| Compound | Space group | Theory | Result |
|---|---|---|---|
| Nb5Al2C3 | R-3m | r2SCAN meta-GGA | cell volume (hexagonal axes) 416.4 Å³; number of atoms in the cell 30 |
| Pr2Sm2O4Se3 | Amm2 | r2SCAN meta-GGA | cell volume 438.2 Å³; number of formula units Z 2 |